Computed values

Nd2Fe2O3Se2 (space group I4/mmm) by PBEsol+U (remark: other calculations of this phase find no net moment) -> net moment per formula unit 14.33 μB